Calculated properties

BaFeTe3 in P1; r2SCAN; magnetic moment per atom: 0.00 μB/atom
Zr2WN4 in P2_1; r2SCAN; magnetic moment per atom: 0.00 μB/atom
(NO2)Zr4(NO3)(PO4)(SO4)F11 in P1; HSEsol; magnetic moment per atom: 0.00 μB/atom
RhNi in I41/amd, (100) surface, 3.6 Å film; HSEsol; magnetic moment per atom: 1.10 μB/atom
Gd2H4Se in R-3m; r2SCAN; magnetic moment per atom: 0.00 μB/atom
orthorhombic bismuth manganite (0 0 1), film thickness 10.8 Å; r2SCAN; magnetic moment per atom: 0.80 μB/atom
GdZrP in I4/mmm; r2SCAN; magnetic moment per atom: 0.00 μB/atom
Nb3Mo3SnGe in R3; r2SCAN; magnetic moment per atom: 0.00 μB/atom
CsTa8Si2Te8 in P422; r2SCAN+rVV10; magnetic moment per atom: 0.00 μB/atom
zirconium nickel tin half-Heusler; r2SCAN; magnetic moment per atom: 0.00 μB/atom
hafnium pyrovanadate in Pa-3; r2SCAN+U; magnetic moment per atom: 0.00 μB/atom
MgRu2O6 in P321; r2SCAN; magnetic moment per atom: 0.00 μB/atom
Cs2UBr2Cl4 in I4/mmm; r2SCAN+U; magnetic moment per atom: 0.22 μB/atom
PuHIBr in R3m; r2SCAN+rVV10; magnetic moment per atom: 0.00 μB/atom
antiperovskite tetracobalt nitride, -2% [001] uniaxial strain; MS-PBEl; magnetic moment per atom: 1.25 μB/atom
MgCoCl4·8H2O in P-1; r2SCAN+U+rVV10; magnetic moment per atom: 0.00 μB/atom
CuWO3F2 in P2_1/m; r2SCAN+U; magnetic moment per atom: 0.00 μB/atom
TiSnNbO6 in P-31c; r2SCAN+U; magnetic moment per atom: 0.00 μB/atom
SrPbDyTaO6 in P2_1/c; r2SCAN (remark: 4f moments left out); magnetic moment per atom: 0.00 μB/atom
PbRuF7 in P-1; r2SCAN+rVV10; magnetic moment per atom: 0.00 μB/atom
Rb3Ce2NpS6 in C2/m; r2SCAN+rVV10; magnetic moment per atom: 0.50 μB/atom
Sr2CoSbO6 in C2/m; r2SCAN+U; magnetic moment per atom: 0.00 μB/atom
Mg3ZrO5 in P-1; r2SCAN; magnetic moment per atom: 0.00 μB/atom
Li2SrBr4 in C2/m; r2SCAN; magnetic moment per atom: 0.00 μB/atom
Cs2HgSiTe4 in I-42m; r2SCAN+rVV10; magnetic moment per atom: 0.00 μB/atom
TlCoPaS3 in Cmcm; r2SCAN; magnetic moment per atom: 0.17 μB/atom
K2U3TaO12 in C2/m; r2SCAN+U; magnetic moment per atom: 0.00 μB/atom
NbWSe4 in P-6m2; rev-vdW-DF2; magnetic moment per atom: 0.00 μB/atom
Sr2Zn2As3 in C2/m; r2SCAN; magnetic moment per atom: 0.00 μB/atom
Tl3MoBr7 in Cm; r2SCAN+U+rVV10; magnetic moment per atom: 0.00 μB/atom
TiHg2Cd in P4/mmm; r2SCAN; magnetic moment per atom: 0.39 μB/atom
Sr3CuTa2O9 in C2/m; r2SCAN+U; magnetic moment per atom: 0.00 μB/atom